First-principles data

Calculations on CuZnAlTe3 (space group Cm) with an optimally tuned hybrid (PBE-based) yield a tuned short-range Hartree–Fock exchange fraction of 32.3 % and a WF spread Ω for the orbital used to tune the hybrid of 3.13 Å². Calculations on Ca2HfO4 (space group P42/ncm) with an optimally tuned hybrid (PBE-based) yield a tuned short-range Hartree–Fock exchange fraction of 27.8 % and a WF spread Ω for the orbital used to tune the hybrid of 1.14 Å².